Simulation summary

When Zr2NiRhCu2In2 (P-4m2) is calculated with r²SCAN, the perceptual lightness L* is 73, the CIELAB a* is 3, the b* is -3 and the chroma C* is 4.

We ran r²SCAN on the Hf2N2O (101) surface (I4/mmm, no. 139) (outermost layer N, subsurface Hf) and found that its displacement of surface nitrogen atoms away from the middle of the slab is -0.02 Å.

When LuTiGe (P4/nmm) is calculated with r²SCAN, the shear modulus is 64.0 GPa, the Young modulus is 158 GPa, the Poisson ratio is 0.24, the calculated density is 8.22 g/cc, the bulk modulus (K) is 99.5 GPa and the universal elastic anisotropy index is 0.72.

We ran LDA on Ga2S2Te2Zn (P1, no. 1) and found that its harmonic mean of the directional hole effective masses is 0.280 m_e.

When RhPd3Pt2 (P4/mmm) is calculated with r²SCAN, the Rh spin moment magnitude (with SOC) is 1.18 μB, the Pt spin moment magnitude (with SOC) is 0.17 μB and the net spin moment μ_S from a spin-orbit calculation is 2.42 μB per formula unit.

We ran r²SCAN on AgO3Zr (P-1, no. 2) and found that its theoretical bandgap is 0.49 eV.

When AlCGaY2 (P4/mmm, no. 123) is calculated with r²SCAN, the partial DOS of Y 4d states at E_F per eV and Y atom is 0.27, the partial DOS of Ga 4s states at E_F per eV and Ga atom is 0.015, the partial DOS of Ga 4p states at E_F per eV and Ga atom is 0.22, the partial DOS of Al 3p states at E_F per eV and Al atom is 0.14 and the partial DOS of C 2p states at E_F per eV and C atom is 0.078.

We ran r²SCAN on La3Au4 (R-3) and found that its shear modulus is 21 GPa and its Young modulus is 57 GPa.

We ran r2SCAN + spin-orbit coupling on conduction-band electrons in Ag2CdSiTe4 (I-42m, no. 121) (remark: The undoped crystal's own electrons and holes change the coefficient by 10 μV/K or more up to 10¹⁸ per cm³ at 900 K, and the second set's often at heavier doping and lower temperature too. Those values hang on the gap, and on giving electrons and holes the same relaxation time. r2SCAN usually makes a gap too narrow. HSE06 gives these bands a gap of 0.90 eV) and found that its S at carrier concentration 1e+18 cm⁻³ and T = 900 K is -299 μV K⁻¹, its S at carrier concentration 1e+19 cm⁻³ and T = 900 K is -265 μV K⁻¹ and its S at carrier concentration 1e+20 cm⁻³ and T = 900 K is -157 μV K⁻¹.

We ran r²SCAN on YScCF2 (P3m1) and found that its ab-plane effective electron mass is 0.56 m_e and its electron effective mass along c is 1.1 m_e.

We ran r2SCAN+rVV10 on Cd2Sn2SbAs3 (C2) and found that its theoretical bandgap is 0.00 eV.

We ran r2SCAN + spin-orbit coupling on LaAsTe (Pnma) (remark: The undoped crystal's own electrons and holes change the coefficient by 10 μV/K or more up to 10¹⁸ per cm³ at 300 K, up to 10¹⁹ at 600 K and up to 10²⁰ at 900 K, and the second set's often at heavier doping and lower temperature too. Those values hang on the gap, and on giving electrons and holes the same relaxation time. r2SCAN usually makes a gap too narrow. HSE06 gives these bands a gap of 0.39 eV) and found that its Seebeck coefficient along a at zero doping and T = 600 K is 38 μV K⁻¹, its Seebeck coefficient along a at zero doping and T = 900 K is 48 μV K⁻¹, its thermoelectric power of the undoped crystal parallel to the b axis at 300 K is -49 μV K⁻¹, its thermoelectric power of the undoped crystal parallel to the b axis at 600 K is -22 μV K⁻¹ and its thermoelectric power of the undoped crystal parallel to the b axis at 900 K is -22 μV K⁻¹.

When Al2La3O7 (I4/mmm, no. 139) is calculated with r²SCAN, the atomic volume is 12.0 A^3/atom.

When Li4Be3(PO4)3Cl (P-43n) (at 300 K) is calculated with r²SCAN, the size of cubic forces relative to harmonic forces in per cent for classical thermal motion is 14, the four-phonon percentage of the total scattering rate of heat-carrying phonons is 6 and the percentage of lattice thermal conductivity from wave-like tunnelling is 4.

We ran r²SCAN on AgMg5 (I4/mcm, no. 140) and found that its calculated density is 2.828 g/cc, its mean NN distance is 2.860 Å, its cell length a is 6.864 Å, its lattice parameter c is 11.43 Å and its average Mg-site bond length (first coordination sphere) is 3.074 Å.

When AlIn3P4 (P-43m, no. 215) is calculated with r²SCAN, the mean polar LO phonon energy is 44 meV.